DFT results

rhombohedral Mg$_{3}$Ni$_{8}$In (space group #160) was studied in r2SCAN meta-GGA, where its V$_{zz}$ at the In nucleus equals 1.11 ×10²¹ V/m², its EFG asymmetry parameter η at the In site equals 0.00, its magnitude of C$_{Q}$(In) equals 20.7 MHz and its highest ν$_{NQR}$(In) equals 3.45 MHz.
Within r2SCAN meta-GGA, Mg2NbIr3 (space group Cmmm) is found to have a V$_{zz}$ at the Nb nucleus of 0.43 ×10²¹ V/m², an EFG asymmetry parameter η at the Nb site of 0.71, a magnitude of C$_{Q}$(Nb) of 3.31 MHz and a highest ν$_{NQR}$(Nb) of 0.528 MHz.
Within r2SCAN meta-GGA, cubic Tb$_{4}$RhIn (space group #216) is found to have a V$_{zz}$ at the Rh nucleus of 10.6 ×10²¹ V/m², an EFG asymmetry parameter η at the Rh site of 0.00, a V$_{zz}$ at the In nucleus of 10.2 ×10²¹ V/m², an EFG asymmetry parameter η at the In site of 0.00, a magnitude of C$_{Q}$(In) of 190 MHz and a highest ν$_{NQR}$(In) of 31.6 MHz.
Within r2SCAN+U, monoclinic K$_{2}$CoCl$_{4}$F$_{2}$ (space group #12) is found to have a V$_{zz}$ at the F nucleus of 17.5 ×10²¹ V/m² and an EFG asymmetry parameter η at the F site of 0.27.
monoclinic LaRhGa$_{11}$ (space group #12) was studied in r2SCAN meta-GGA, where its V$_{zz}$ at the La nucleus equals 6.98 ×10²¹ V/m², its EFG asymmetry parameter η at the La site equals 0.50, its magnitude of C$_{Q}$(La) equals 34.8 MHz, its highest ν$_{NQR}$(La) equals 7.26 MHz, its V$_{zz}$ at the Rh nucleus equals 1.34 ×10²¹ V/m² and its EFG asymmetry parameter η at the Rh site equals 0.26.
Within r2SCAN+U, CaFeSi2O6 (space group C2/c) is found to have a V$_{zz}$ at the Si nucleus of -4.56 ×10²¹ V/m² and an EFG asymmetry parameter η at the Si site of 0.49.
Within r2SCAN+rVV10, orthorhombic PuIBrCl (space group #44) is found to have a V$_{zz}$ at the I nucleus of -18.3 ×10²¹ V/m², an EFG asymmetry parameter η at the I site of 0.05, a magnitude of C$_{Q}$(I) of 304 MHz, a highest ν$_{NQR}$(I) of 91.2 MHz, a V$_{zz}$ at the Br nucleus of -11.2 ×10²¹ V/m² and an EFG asymmetry parameter η at the Br site of 0.43.
Within r2SCAN meta-GGA, orthorhombic LaAg$_{3}$ (space group #63) is found to have a V$_{zz}$ at the La nucleus of 4.90 ×10²¹ V/m², an EFG asymmetry parameter η at the La site of 0.64, a magnitude of C$_{Q}$(La) of 24.4 MHz and a highest ν$_{NQR}$(La) of 5.00 MHz.